Computed values

compound & space group & system & observed & method & result \\
\hline
chalcopyrite ZnSiAs2 & I-42d & - & - & r²SCAN & cohesive energy E$_{coh}$ 3.25 eV per atom \\
boron nitride (BN) & Fmm2 & - & BN (hBN, P63/mmc): exciton binding energy = 149 meV, or 0.149 eV (single crystal, optical absorption and cathodoluminescence); BN (phase not stated): refractive index = 2.117 (at 589 nm, 4-coordinate polymorph) & HSE06+BSE & binding energy of the lowest Q = 0 exciton 0.753 eV; spectral position of the lowest-energy bright exciton 5.050 eV; n(589 nm) with excitonic effects 2.196 \\
ordered Ga$_{0.5}$Al$_{0.5}$F$_2$ & C2/m & - & - & HSE06 & calculated VBM–CBM gap 4.49 eV \\
tin telluride Sn$_5$Te$_7$ & P-3m1 & - & - & r2SCAN+rVV10 & bare conduction-electron plasma energy E$_p$ 2.97 eV; smallest principal Drude plasma energy ħω_p 2.24 eV; solar absorptivity of the opaque material 49 %; luminous transmittance of a 10 nm thick film 21 %; average imaginary part of the interband relative permittivity (800–2500 nm) 17 \\
Ba1 La1 N1 O1 & Pca2$_1$ & - & - & r²SCAN & shear modulus G 14.8 GPa; Young modulus 41.3 GPa; Poisson's coefficient ν 0.39; calculated density 5.43 g/cm3; bulk modulus 57.7 GPa; universal elastic anisotropy index 3.4 \\
β-TeO$_3$(0001) with a hexagonal MoTe$_2$(0001) overlayer & - & - & - & r2SCAN+rVV10 & ideal work of separation 0.830 J m-2; shortest nearest-neighbour distance across the interface 1.87 Å; interfacial dipole -2.23 eV \\
titanium rhodium carbide Ti$_3$RhC$_2$ & P6$_3$/mmc & - & - & r²SCAN & titanium 3d occupation number per atom 2.8; mean energy of the filled titanium 3d states measured from the Fermi level -2.97 eV; rhodium 4d occupation number per atom 8.4; mean energy of the filled rhodium 4d states measured from the Fermi level -2.77 eV; carbon 2p occupation number per atom 3.4; mean energy of the filled carbon 2p states measured from the Fermi level -3.49 eV \\
Al5 C3 N1 & P6$_3$/mmc & neutral V$_\text{Al}$, 4f position, fractional coordinates 1/3, 2/3, 0.05, aluminum-rich environment & - & r²SCAN & energy of formation with atoms fixed at their unrelaxed positions 6.27 eV \\
Ta-Fe-Al compound Ta$_4$FeAl & P4/mcc & - & - & r2SCAN with spin–orbit coupling & orbital contribution to the Fe magnetic moment with spins oriented along the c axis 0.081 μB; orbital moment of Fe for a-axis magnetisation 0.031 μB \\
CaBiS2Br & C2/m & - & - & PBEsol & volume per atom 26.5 Å³ per atom \\
LaCuZnAl2 & I-4m2 & - & - & PBEsol & volume per atom 19.0 Å³ per atom \\
NiBi2 & Pnma & - & - & r2SCAN+rVV10 & bare conduction-electron plasma energy E$_p$ 4.00 eV; smallest principal Drude plasma energy ħω_p 3.03 eV; ħω of the lowest plasmon 15.63 eV; −ε$_1$/ε$_2$ at 633 nm 0.15; solar absorptivity of the opaque material 36 %; luminous transmittance of a 10 nm thick film 17 % \\